Crystal & Symmetry & System & Functional & RPBE reaction energy for formation from the competing phases [meV atom⁻¹] \\
\hline
HfZr$_{2}$C$_{3}$ & P$\bar{3}$m1, No. 164 & compare: mixture & RPBE against the same mixture relaxed again & 2 \\